Computed values

At the r2SCAN level, SbGa4NAs4 [R3m] shows a cell volume V (hexagonal axes, Z = 3) of 646.6 Å³ and a volume per atom of 21.55 Å³.

According to SevenNet-l3i5 (machine-learned potential), trigonal InGa5AsSb5 [P3m1, no. 156] has a cell volume V of 354.2 Å³, a number of atoms in the cell of 12 and a volume per atom of 29.52 Å³.